[r2SCAN+rVV10] non-crystalline As36Ge28S36 (remark: a learned potential made the glass): dielectric constant (electronic part) = 9.03, static relative permittivity = 12.7
[DFT-r2SCAN] monoclinic Pd3NiTiZrHfAs4 (Pm, monoclinic): Ni–As nearest-neighbor distance = 2.39 Å, Pd–As nearest-neighbor distance = 2.47 Å, Ti–As nearest-neighbor distance = 2.53 Å, Hf–As nearest-neighbor distance = 2.71 Å, Zr–As nearest-neighbor distance = 2.74 Å
[PET-OMat-S (machine-learned potential)] orthorhombic TiBa2S3Se (Immm, orthorhombic): lowest Γ-point phonon frequency excluding acoustic modes (imaginary reported as negative) = -138.7 1/cm
[DFT-r2SCAN] orthorhombic Au4SrSi2 (Cmmm, orthorhombic): Sr-site Vzz = -2.33 ×10²¹ V/m², electric field gradient asymmetry η at the strontium nucleus = 0.68, Sr quadrupolar coupling magnitude = 17.2 MHz, highest ν_NQR(Sr) = 2.76 MHz, Si-site Vzz = 1.55 ×10²¹ V/m², electric field gradient asymmetry η at the silicon nucleus = 0.10
[r2SCAN+rVV10] SrCuThSe4 (P21/m): ħω_p = 3.04 eV, r.m.s. Fermi speed = 10.6 ×10⁵ m/s, resistivity–mean free path product (ρλ) = 56.1 ×10⁻¹⁶ Ω m², ωp,min = 0.08 eV, maximum Drude plasma frequency = 5.27 eV, ρ0λ along the best axis = 18.7 ×10⁻¹⁶ Ω m²
[r2SCAN+rVV10] tetragonal CdAg2GeTe4 (I-4, tetragonal): first moment of the normalized silver partial phonon density of states = 79 1/cm, first moment of the normalized cadmium partial phonon density of states = 95 1/cm, first moment of the normalized germanium partial phonon density of states = 175 1/cm, first moment of the normalized tellurium partial phonon density of states = 108 1/cm
[r2SCAN+rVV10] orthorhombic Bi2Ca3O (Cmcm, orthorhombic): ħω_p (intraband, unscreened) = 4.99 eV, lowest principal unscreened plasma frequency = 0.11 eV, lowest plasmon frequency = 2.63 eV, photon-energy span of the clear window above the plasmon = 0.01 eV, solar-weighted absorptance of an optically thick sample = 46 %
[DFT-r2SCAN] monoclinic NiTiP (P2_1/m, monoclinic): formation enthalpy = -1.1 eV per atom
[DFT-r2SCAN] tetragonal Zn3Zr12Sc (P4/mmm, tetragonal): ħω_p = 2.50 eV, r.m.s. Fermi speed = 2.25 ×10⁵ m/s, resistivity–mean free path product (ρλ) = 19.8 ×10⁻¹⁶ Ω m², ωp,min = 2.28 eV, maximum Drude plasma frequency = 2.60 eV, ρ0λ along the best axis = 17.6 ×10⁻¹⁶ Ω m²
[r2SCAN+U] orthorhombic TaCr2BiO8 (Cmmm, orthorhombic): occupation n_5d per Ta atom = 2.3, mean energy of the filled tantalum 5d states measured from the valence band edge = -4.79 eV, occupation n_2p per O atom = 5.0, mean energy of the filled oxygen 2p states measured from the valence band edge = -3.46 eV
[DFT-r2SCAN] tetragonal GaInNa2S4 (I-42m, tetragonal): lowest Γ-point phonon frequency excluding acoustic modes (imaginary reported as negative) = 75.92 1/cm
[r2SCAN with spin–orbit coupling] cubic Cd3MgO4 (P-43m, cubic), positive charge carriers (holes) (remark: The undoped crystal's own electrons and holes change the coefficient by 10 μV/K or more up to 10¹⁸ per cm³ at 600 K and up to 10¹⁹ at 900 K, and the second set's often at heavier doping and lower temperature too. Those values, of which some even have their sign reversed, hang on the gap, and on giving electrons and holes the same relaxation time. r2SCAN usually makes a gap too narrow. HSE06 gives these bands a gap of 1.83 eV): highest power factor normalised by the relaxation time at 300 K = 48 ×10¹⁰ W/(m K² s), highest power factor normalised by the relaxation time at 600 K = 67 ×10¹⁰ W/(m K² s), highest power factor normalised by the relaxation time at 900 K = 72 ×10¹⁰ W/(m K² s)